r²SCAN with HSE06 band edges gives interstitial K in K2UO4 (space group I4/mmm) a charge-state transition level (0/+) referenced to the VBM of 2.81 eV and a charge-state transition level (0/+) under the CBM of 1.11 eV.
HSE06 predicts that Sr3CaPd4Cu2Ge6 (space group #8) has a ΔHf of -0.7 eV per atom.
r2SCAN predicts that the Fe6Ga (11-20) surface (space group #166) has a vacuum work function of 4.7 eV.
r²SCAN+U predicts that LiFe(SeO4)Cl (space group P21/m) has a principal component of the electric field gradient at the lithium site of -0.088 ×10²¹ V/m², an asymmetry parameter of the electric field gradient at Li of 0.57, an absolute value of the nuclear quadrupole coupling constant of lithium of 0.085 MHz, a highest nuclear quadrupole resonance frequency of lithium of 0.045 MHz, a principal component of the electric field gradient at the iron site of 17.5 ×10²¹ V/m² and an asymmetry parameter of the electric field gradient at Fe of 0.24.
r²SCAN+rVV10 gives Mo2Se3S (space group P-6m2) a F_vib(50 K) of 42 meV/atom, a F_vib(100 K) of 39 meV/atom, a F_vib(200 K) of 26 meV/atom, a F_vib(298 K) of 3 meV/atom, a F_vib(600 K) of -109 meV/atom and a F_vib(1000 K) of -316 meV/atom.
r²SCAN+rVV10 predicts that ε-Ni3N(0001)/cubic CdS(111)A has a minimum distance across the interface d_min of 2.11 angstrom and an interfacial dipole of -0.48 eV.
r2SCAN gives Tb2O(SeO3)2 (space group #138) a K0 of 115 GPa.
r²SCAN+U gives CdNp4O12 (space group #12) an occupation n_4d per Cd atom of 9.9, a centroid of the occupied Cd 4d PDOS (E_VBM = 0) of -7.59 eV, an occupation n_6d per Np atom of 1.5, a centroid of the occupied Np 6d PDOS (E_VBM = 0) of -3.85 eV, an occupation n_5f per Np atom of 3.5 and a centroid of the occupied Np 5f PDOS (E_VBM = 0) of -1.92 eV.
r²SCAN+rVV10 with HSE06 band edges predicts that γ-Li3PO4(101)/chalcopyrite CuAlTe2(001) has a VBO (film − the substrate) of -2.85 eV and a CBO (film − the substrate) of 3.00 eV.
r²SCAN+SOC gives Zr4PdAg (space group #65) a computed energy gap of 0.0 eV.
PBEsol predicts that MgZn3O4 (space group P-4m2) (remark: doubtful) has a static relative permittivity of 9.
r2SCAN gives CoTi2WN5 (space group #36) a D_calc of 6.99 g/cc and an energy of cohesion of 6.03 eV per atom.
r2SCAN gives Ba5ScTi4O15 (space group #8) a plasma frequency of 1.02 eV, an RMS Fermi velocity of 1.37 ×10⁵ m/s, a figure of merit ρ0λ of 72.8 ×10⁻¹⁶ Ω m², a minimum unscreened plasma frequency of 0.76 eV, a maximum plasma energy ħω_p of 1.29 eV and a ρλ product along the best axis of 55.7 ×10⁻¹⁶ Ω m².
r2SCAN gives ordered Mg4.5Zn0.5In (space group #123) a shortest Mg–Mg distance of 3.03 angstrom, a shortest Mg–Zn bond length of 3.03 angstrom and a shortest Mg–In bond length of 3.12 angstrom.
r²SCAN with HSE06 band edges predicts that a fluorine-for-oxygen substitution in PtIn6Ge2O9 (space group #225) (4b (0.5 0.5 0.5), allowed μi giving the lowest defect E_form) has a formation energy (charge +1, Fermi level at VBM) of -1.98 eV and a formation energy (charge 0, Fermi level at VBM) of 0.55 eV.
HSE06 gives Sc2ZrO (space group #194) a ΔHf of -1.5 eV per atom.